DFT results

At the r2SCAN meta-GGA level, MnCo₄Al₂In in #47 (remark: doubtful) shows a lattice parameter a of 2.999 angstrom, a length of lattice vector b of 4.081 angstrom, a cell length c of 8.166 angstrom, a crystal density of 7.634 g/cm³ and a nearest-neighbor distance averaged over all atoms of 2.474 angstrom.

As measured, Cu2MnAl (Fm-3m) has a saturation magnetisation of 0.912 T (0 K). At the r2SCAN meta-GGA level, Cu₂MnAl Heusler alloy shows a spontaneous magnetization of 0.86 T and a spin polarisation at the Fermi level of -9 %.

At the r2SCAN meta-GGA level, BaRh₂Si in #59 shows a volume-specific absorption cross-section σ_abs/V of a small sphere in H₂O (400–700 nm) of 16 μm²/μm³ and a volume-specific absorption cross-section σ_abs/V of a small sphere in H₂O (700–1350 nm) of 4.9 μm²/μm³.

According to r2SCAN+rVV10, Rb₂NaGeBr₅ in #36 has a minimum germanium–bromine bond distance d_min of 2.60 angstrom, a minimum sodium–bromine bond distance d_min of 2.91 angstrom and a minimum rubidium–bromine bond distance d_min of 3.29 angstrom.

At the r2SCAN meta-GGA level, CePN₃ in #63 shows a V/N of 13.2 Å³ per atom.

As measured, SiO2 (amorphous, fused silica) has a band gap of 9.0 eV (298 K). According to GW (G0W0@r2SCAN), SiO2 in Cm (start: r²SCAN) has a calculated Eg of 9.81 eV.

According to r2SCAN+rVV10, Rb₃Ce₂YSe₆ in #12 has a minimum yttrium–selenium bond distance d_min of 2.90 angstrom, a minimum cerium–selenium bond distance d_min of 2.99 angstrom and a minimum rubidium–selenium bond distance d_min of 3.41 angstrom.

According to r2SCAN meta-GGA, TaFeSi in #63 has an absolute local spin moment on Fe including SOC of 1.78 μ_B.

At the r2SCAN+U level, Sr₂BiFeO₆ in #225 shows an absolute local spin moment on Fe including SOC of 3.91 μ_B.

When ZnSe (F-43m) is measured, the electronic permittivity is 5.8 and the refractive index is 2.4 (mean value). At the r2SCAN meta-GGA level, ZnSe in P3m1 shows a lowest q = 0 optical phonon frequency ν_opt (minus sign if imaginary) of 26.08 cm⁻¹, a relative permittivity εr (electronic contribution, averaged over directions) of 6.351 and a zero-frequency electronic refractive index (directional average) of 2.520.

At the r2SCAN with HSE06 band edges level, a Mo atom occupying a Nb lattice site in Nb₂P₄O₁₅ in #4 (Wyckoff site 2a, x = 0.22, y = 0.98, z = 0.9) (remark: Its formation energy is below zero at every Fermi level, so either the crystal takes up this defect in bulk, or a competing phase that would limit it isn't listed) shows a no. of unpaired e⁻ (charge +1) of 0.00 and a no. of unpaired e⁻ (charge 0) of 1.

At the r2SCAN meta-GGA level, Li₆Ti₂O₇ in #2 shows a V/N of 9.2 Å³ per atom.